Within r2SCAN+rVV10, Ni2Cr2Se5 (space group C2/m) is found to have a cell volume V (72 atoms) of 1292 Å³.
Within PET-OMat-S (machine-learned potential), Au2 Ca1 Mg1 (space group P4/mmm) is found to have a cell volume V of 84.51 Å³ and a number of formula units Z of 1.
rammelsbergite (NiAs2) (space group Pnnm) was studied in DFT (LDA), where its cell volume V equals 95.08 Å³, its number of formula units Z equals 2 and its volume per atom equals 15.85 Å³.
CuScAsCl (space group R3m) was studied in DFT (LDA), where its cell volume V (hexagonal axes, Z = 3) equals 255.4 Å³.
Within LAK, C15 CaRh₂ is found to have a cell volume V of 446.5 Å³ and a number of atoms in the cell of 24.
Within DFT-PBEsol, Ag1 Ge2 Li1 Sr1 (space group I4̄m2) is found to have a cell volume V of 204.6 Å³ and a number of formula units Z of 2.
CoO(OH) (space group Pmn21) was studied in DFT-r2SCAN, where its cell volume V equals 54.48 Å³ and its number of atoms in the cell equals 8.
Pd2 S1 Sr3 (space group Cmmm) was studied in DFT-r2SCAN, where its cell volume V equals 334.7 Å³ and its number of atoms in the cell equals 12.
Within DFT-r2SCAN, Ag1 Au1 K2 O4 (space group Amm2) is found to have a cell volume V (Z = 2) of 301.8 Å³.
Within PBE+U, Ag1 Gd1 Rh1 (space group Pnma) is found to have a cell volume V of 248.3 Å³ and a number of formula units Z of 4.
Within DFT-r2SCAN, Al6 Co1 Ga2 (space group Immm) is found to have a cell volume V (18 atoms) of 305.1 Å³.
Cu1 Mo1 Ni3 Ru3 (space group Pmm2) was studied in r2SCAN+rVV10, where its cell volume V equals 99.57 Å³ and its number of formula units Z equals 1.
Within DFT-r2SCAN, Cu1 Nb16 Pt1 (space group Cmmm) is found to have a cell volume V (Z = 2) of 629.8 Å³ and a volume per atom of 17.49 Å³.
Within SevenNet-l3i5 (machine-learned potential), Nb5CoRu5Pt (space group Imm2) is found to have a cell volume V of 374.6 Å³, a number of atoms in the cell of 24 and a volume per atom of 15.61 Å³.
Within DFT (LDA), As4 Hg1 Sn2 Zn1 (space group I4̄) is found to have a cell volume V of 412.0 Å³, a number of atoms in the cell of 16 and a volume per atom of 25.75 Å³.
Within rev-vdW-DF2, Cs2KLaI6 (space group Fm-3m) is found to have a cell volume V of 2096 Å³ and a number of formula units Z of 4.
Hf1 N2 Zn1 (space group I4₁/amd) was studied in PET-OMAD-S (machine-learned potential), where its cell volume V equals 176.6 Å³, its number of formula units Z equals 4 and its volume per atom equals 11.04 Å³.
Na3LuF6 (space group Pc) was studied in DFT-r2SCAN, where its cell volume V (20 atoms) equals 272.4 Å³.
SnO2 (space group Fd-3m) was studied in PET-MAD-S 1.6+D3(BJ) (machine-learned potential), where its cell volume V equals 679.7 Å³, its number of formula units Z equals 8 and its volume per atom equals 28.32 Å³.
Cu1 Mg3 Sn2 Y3 (space group P6̄2m) was studied in DFT-r2SCAN, where its cell volume V (9 atoms) equals 214.2 Å³ and its volume per atom equals 23.80 Å³.
Ba1 Ca2 Ge3 O9 (space group P1̄) was studied in DFT-r2SCAN, where its cell volume V (Z = 2) equals 430.5 Å³ and its volume per atom equals 14.35 Å³.
Within DFT-HSE06, Mo1 Si8 V1 W2 (space group Pmmm) is found to have a cell volume V (Z = 1) of 157.2 Å³.
ε-silver vanadium oxide was studied in DFT-PBE, where its cell volume V (Z = 2) equals 426.7 Å³ and its volume per atom equals 12.55 Å³.
Within DFT-PBEsol, Pb1 Sn1 (space group P2/c) is found to have a cell volume V of 115.4 Å³, a number of formula units Z of 2 and a volume per atom of 28.85 Å³.